Ga1 K1 O6 Se2 (Pnma), for T = 600 K
functional: r2SCAN
v_median of heat carriers along the axis of largest κ: 2.1 km s⁻¹
median heat-carrier lifetime in the most thermally conductive direction: 1.7 ps

La1 S6 Tm3 (P2_1/m)
functional: r2SCAN
5d orbital population per La atom (occupied states): 1.7
4f orbital population per La atom (occupied states): 0.2
normalized first moment of the occupied La 4f projected density of states about the VBM: -1.72 eV
5d orbital population per Tm atom (occupied states): 1.8
3p orbital population per S atom (occupied states): 4.7
normalized first moment of the occupied S 3p projected density of states about the VBM: -2.23 eV

strontium metasilicate (SrSiO3) (P-1), Al_Si defect, atomic position 2i: 0.04, 0.02, 0.7
functional: r2SCAN with HSE06 band edges
ZPL position for electron capture by a center of charge 0: 4.90 eV
E_rel (e⁻ capture at q = 0): 1.29 eV
⟨ħω⟩ (e⁻ capture, initial q = 0): 59 meV
lower-bound estimate of the Huang–Rhys parameter S for electron trapping in charge state 0: 21.7
classical energy barrier to non-radiative electron capture by the defect in charge state 0: 2.53 eV
luminescence peak if a centre of charge 0 captures an electron radiatively: 3.61 eV

KNbTe2 (P-6m2)
functional: PBEsol+DMFT
maximum long-time d-shell magnetic moment in the paramagnetic phase: 0.051 Bohr magnetons
max. instantaneous d moment: 1.779 Bohr magnetons

As2 In6 P1 Sb3 (C2/m)
functional: LDA
remark: doubtful: it includes the strain energy of another functional's geometry
ΔH_mix relative to In2AsSb (R-3m) and In2PSb (R-3m): 1.010 meV per atom

Al1 Ru3 Y2 (P6_3/mmc)
functional: r2SCAN
plasma energy ħω_p: 3.55 eV
rms band velocity at the Fermi level: 3.80 ×10⁵ m/s
ρ_0 × λ: 15.4 ×10⁻¹⁶ Ω m²
min. plasma freq.: 3.12 eV
maximum plasma frequency: 3.75 eV
best-axis ρλ: 13.9 ×10⁻¹⁶ Ω m²

Al1 Ir1 Mg1 Zr1 (F-43m)
functional: r2SCAN
largest electro-optic tensor element r_ij: 0.40 pm/V
max. electro-optic FOM (n³r): 29.0 pm/V
highest n³r normalized by the relative permittivity in the field direction: 0.82 pm/V
n: 4.179

In1 N2 Sn1 Zr4 (P-6m2)
functional: r2SCAN+D3(BJ)-ATM
density of states within about 0.2 eV of the Fermi energy: 0.430 states/eV per atom